Q: What does r2SCAN give for intermetallic Sc2InAl5 (space group P4/mmm, No. 123)?
A: The cell volume V is 143.4 Å³, the number of formula units Z is 1 and the volume per atom is 17.92 Å³.

Q: What does r2SCAN give for intermetallic EuAuIn (space group Pnma, No. 62)?
A: The cell volume V is 301.0 Å³ and the number of formula units Z is 4.

Q: What does PBEsol give for GaY3N4 (gallium yttrium nitride) (space group Pm, No. 6)?
A: The cell volume V (8 atoms) is 124.9 Å³.

Q: What does r2SCAN+rVV10 give for AlLiSi2O6 (space group C222, No. 21)?
A: The cell volume V is 259.0 Å³, the number of formula units Z is 2 and the volume per atom is 12.95 Å³.

Q: What does PBE+D3 give for MnBr2 (manganese bromide) (space group P-3m1, No. 164) (remark: D3 may have made this false)?
A: The cell volume V (Z = 1) is 77.91 Å³.

Q: What does PET-OMAD-S (machine-learned potential) give for PtSrSbAs (space group P-1, No. 2)?
A: The cell volume V (Z = 4) is 383.0 Å³ and the volume per atom is 23.94 Å³.

Task: estimate the TM result for CaCdHgF6 (space group Imm2).
Answer: cell volume V (Z = 2) 246.0 Å³

Task: estimate the r2SCAN+D3(BJ) result for Zn3Sn5O8 (zinc tin oxide) (space group P4mm, No. 99).
Answer: cell volume V 266.4 Å³ and number of formula units Z 1

Task: estimate the PET-OMat-S+D3(BJ) (machine-learned potential) result for Hg2SeTe (space group P-4m2, No. 115).
Answer: cell volume V 129.2 Å³ and number of atoms in the cell 4

Task: estimate the rVV10 result for Hf6Ga2N (hafnium gallium nitride) (space group P-3m1, No. 164).
Answer: cell volume V (9 atoms) 167.8 Å³

Q: What does r2SCAN+U+rVV10 give for FeB3F12 (space group P63/m, No. 176)?
A: The cell volume V (Z = 2) is 355.2 Å³ and the volume per atom is 11.10 Å³.

Q: What does r2SCAN+rVV10 give for KNbO2 (potassium niobium oxide) (space group R-3m, No. 166)?
A: The cell volume V (hexagonal axes, Z = 6) is 301.4 Å³.

Q: What does r2SCAN give for Mg2TaWN5 (space group Cm)?
A: The cell volume V (Z = 2) is 202.7 Å³ and the volume per atom is 11.26 Å³.

Q: What does r2SCAN give for Hg4Sn4PNAs6 (space group P1)?
A: The cell volume V is 420.7 Å³ and the number of atoms in the cell is 16.

Task: estimate the TPSS result for AlCuC4N4 (space group P-43m, No. 215).
Answer: cell volume V (Z = 1) 202.4 Å³

Q: What does r2SCAN+rVV10 give for LiCa8Mn15Sb16 (lithium calcium manganese antimonide) (space group Cm, No. 8)?
A: The cell volume V is 2074 Å³ and the number of formula units Z is 2.

Task: estimate the r2SCAN result for Mg2Cd5Te7 (space group R3m).
Answer: cell volume V (hexagonal axes, Z = 3) 1462 Å³

Q: What does r2SCAN+rVV10 give for W2MoSe6 (tungsten molybdenum selenide) (space group P-6m2, No. 187)?
A: The cell volume V is 191.5 Å³, the number of formula units Z is 1 and the volume per atom is 21.28 Å³.

Q: What does HSE06 give for MnP-type PdGe (space group Pnma)?
A: The cell volume V (Z = 4) is 128.1 Å³ and the volume per atom is 16.01 Å³.

Task: estimate the r2SCAN result for V3SeCl7 (space group P63mc).
Answer: cell volume V (Z = 2) 513.3 Å³ and volume per atom 23.33 Å³

Q: What does PBEsol give for Ti3O (titanium oxide) (space group P6/mmm, No. 191)?
A: The cell volume V (Z = 3) is 158.8 Å³.

Task: estimate the PET-MAD-S 1.6 (machine-learned potential) result for CuInS2 (space group P3m1).
Answer: cell volume V 84.96 Å³ and number of atoms in the cell 4

Task: estimate the RPBE result for KMgP (potassium magnesium phosphide) (space group P4/nmm, No. 129).
Answer: cell volume V 159.1 Å³ and number of formula units Z 2

Task: estimate the r2SCAN result for Ba4Sc3O10 (barium scandium oxide) (space group I4/mmm, No. 139).
Answer: cell volume V 524.3 Å³ and number of atoms in the cell 34

Q: What does SevenNet-l3i5+D3(BJ) (machine-learned potential) give for GeSi3O8 (space group C2/m, No. 12)?
A: The cell volume V is 198.1 Å³, the number of atoms in the cell is 24 and the volume per atom is 8.253 Å³.

Task: estimate the PBEsol result for BeBiO3 (beryllium bismuth oxide) (space group R3, No. 146).
Answer: cell volume V (hexagonal axes, 30 atoms) 377.5 Å³ and volume per atom 12.58 Å³

Task: estimate the r2SCAN result for intermetallic ZrTa4Mo5 (space group P4/mmm, No. 123).
Answer: cell volume V 170.0 Å³ and number of formula units Z 1

Q: What does LDA give for Zr (space group Fm-3m)?
A: The cell volume V (4 atoms) is 86.29 Å³.

Q: What does r2SCAN+D4 give for Bi2HgSe4 (bismuth mercury selenide) (space group R-3m, No. 166)?
A: The cell volume V (hexagonal axes) is 578.8 Å³, the number of atoms in the cell is 21 and the volume per atom is 27.56 Å³.

Task: estimate the PET-OMat-S (machine-learned potential) result for Sn4Pb4Se5STe2 (space group Fmm2, No. 42).
Answer: cell volume V 1918 Å³ and number of formula units Z 4

Task: estimate the PET-OMat-S (machine-learned potential) result for intermetallic Ir2RhAg (space group Pmm2, No. 25).
Answer: cell volume V 60.41 Å³ and number of atoms in the cell 4

Q: What does r2SCAN+U give for NiTa2O6 (nickel tantalum oxide) (space group Pbcn, No. 60)?
A: The cell volume V (36 atoms) is 401.8 Å³.